First-principles data

## SrY2ZnO5 in P4/ncc
PET-MAD, harmonic, on a structure that the potential relaxed and DFT didn't results
MLIP ratio of the top to the bottom of the first phonon gap (1 if gapless): 1.15
zero-point vibrational energy (ZPVE) from a machine-learning interatomic potential: 52.5 meV per atom
vibrational contribution to the entropy at T = 298 K (ML potential): 222.3 J/(mol K)

## Sc5Si3 in P6_3/mcm, #193, element: Sc
a learned potential, harmonic, on a structure that the potential relaxed and DFT didn't results
MLIP ratio of the top to the bottom of the first phonon gap (1 if gapless): 1
zero-point vibrational energy (ZPVE) from a machine-learning interatomic potential: 42.2 meV per atom
vibrational contribution to the entropy at T = 298 K (ML potential): 204.8 J/(mol K)
scandium phonon band centre from a machine-learned interatomic potential: 205 cm⁻¹
one-dimensional root-mean-square displacement of scandium at 298 K (MLIP): 0.077 Å

## LaW2N3 in P4/mmm, #123
PET-MAD, harmonic, on a structure that the potential relaxed and DFT didn't results
MLIP ratio of the top to the bottom of the first phonon gap (1 if gapless): 1.13
zero-point vibrational energy (ZPVE) from a machine-learning interatomic potential: 54.6 meV per atom
vibrational contribution to the entropy at T = 298 K (ML potential): 150.0 J/(mol K)

## Bi3Ge6MoO18 in P3, #143
a learned potential, harmonic, on a structure that the potential relaxed and DFT didn't results
MLIP ratio of the top to the bottom of the first phonon gap (1 if gapless): 1.02
zero-point vibrational energy (ZPVE) from a machine-learning interatomic potential: 70.9 meV per atom
vibrational contribution to the entropy at T = 298 K (ML potential): 616 J/(mol K)

## SnIrTeSe6 in P-31c
PET-MAD, harmonic, on a structure that the potential relaxed and DFT didn't results
MLIP ratio of the top to the bottom of the first phonon gap (1 if gapless): 1
zero-point vibrational energy (ZPVE) from a machine-learning interatomic potential: 24.5 meV per atom
vibrational contribution to the entropy at T = 298 K (ML potential): 353.7 J/(mol K)

## Mg2HgSe3 in Cc
a learned potential, harmonic, on a structure that the potential relaxed and DFT didn't results
MLIP ratio of the top to the bottom of the first phonon gap (1 if gapless): 1.52
zero-point vibrational energy (ZPVE) from a machine-learning interatomic potential: 31.0 meV per atom
vibrational contribution to the entropy at T = 298 K (ML potential): 224.4 J/(mol K)

## Zr3BN5 in Pbam
PET-MAD, harmonic, on a structure that the potential relaxed and DFT didn't results
MLIP ratio of the top to the bottom of the first phonon gap (1 if gapless): 1.21
zero-point vibrational energy (ZPVE) from a machine-learning interatomic potential: 82.2 meV per atom
vibrational contribution to the entropy at T = 298 K (ML potential): 144.0 J/(mol K)

## Zn3BeS4 in I-42m, #121
a learned potential, harmonic, on a structure that the potential relaxed and DFT didn't results
MLIP ratio of the top to the bottom of the first phonon gap (1 if gapless): 1.24
zero-point vibrational energy (ZPVE) from a machine-learning interatomic potential: 49.1 meV per atom
vibrational contribution to the entropy at T = 298 K (ML potential): 201.6 J/(mol K)

## BaV2O2F8 in P-1, #2
a learned potential, harmonic, on a structure that the potential relaxed and DFT didn't results
MLIP ratio of the top to the bottom of the first phonon gap (1 if gapless): 1.14
zero-point vibrational energy (ZPVE) from a machine-learning interatomic potential: 58.7 meV per atom
vibrational contribution to the entropy at T = 298 K (ML potential): 358 J/(mol K)

## MoPNSe3 in C2/m, #12
PET-MAD, harmonic, on a structure that the potential relaxed and DFT didn't results
MLIP ratio of the top to the bottom of the first phonon gap (1 if gapless): 1.19
zero-point vibrational energy (ZPVE) from a machine-learning interatomic potential: 55.0 meV per atom
vibrational contribution to the entropy at T = 298 K (ML potential): 163.8 J/(mol K)

## IrSiO4 in P2_1, #4
PET-MAD, harmonic, on a structure that the potential relaxed and DFT didn't results
MLIP ratio of the top to the bottom of the first phonon gap (1 if gapless): 1.02
zero-point vibrational energy (ZPVE) from a machine-learning interatomic potential: 89.9 meV per atom
vibrational contribution to the entropy at T = 298 K (ML potential): 90.6 J/(mol K)

## TiCu5 in P-62m, #189, element: Ti
a learned potential, harmonic, on a structure that the potential relaxed and DFT didn't results
MLIP ratio of the top to the bottom of the first phonon gap (1 if gapless): 1.08
zero-point vibrational energy (ZPVE) from a machine-learning interatomic potential: 32.0 meV per atom
vibrational contribution to the entropy at T = 298 K (ML potential): 191.4 J/(mol K)
titanium phonon band centre from a machine-learned interatomic potential: 226 cm⁻¹
one-dimensional root-mean-square displacement of titanium at 298 K (MLIP): 0.076 Å

## ZnPtS2 in P4_2/mmc, #131
PET-MAD, harmonic, on a structure that the potential relaxed and DFT didn't results
MLIP ratio of the top to the bottom of the first phonon gap (1 if gapless): 1.54
zero-point vibrational energy (ZPVE) from a machine-learning interatomic potential: 41.4 meV per atom
vibrational contribution to the entropy at T = 298 K (ML potential): 117.6 J/(mol K)

## Al2VO5 in Cmcm
a learned potential, harmonic, on a structure that the potential relaxed and DFT didn't results
MLIP ratio of the top to the bottom of the first phonon gap (1 if gapless): 1
zero-point vibrational energy (ZPVE) from a machine-learning interatomic potential: 86.5 meV per atom
vibrational contribution to the entropy at T = 298 K (ML potential): 104.0 J/(mol K)

## Sr3SnOS4 in I-43m
PET-MAD, harmonic, on a structure that the potential relaxed and DFT didn't results
MLIP ratio of the top to the bottom of the first phonon gap (1 if gapless): 1.65
zero-point vibrational energy (ZPVE) from a machine-learning interatomic potential: 38.3 meV per atom
vibrational contribution to the entropy at T = 298 K (ML potential): 298.8 J/(mol K)

## ordered Na1.5Li0.5BeF4 in C2/c, #15, element: Na
a learned potential, harmonic, on a structure that the potential relaxed and DFT didn't results
MLIP ratio of the top to the bottom of the first phonon gap (1 if gapless): 1.02
zero-point vibrational energy (ZPVE) from a machine-learning interatomic potential: 63.3 meV per atom
vibrational contribution to the entropy at T = 298 K (ML potential): 156.1 J/(mol K)
sodium phonon band centre from a machine-learned interatomic potential: 188 cm⁻¹
one-dimensional root-mean-square displacement of sodium at 298 K (MLIP): 0.140 Å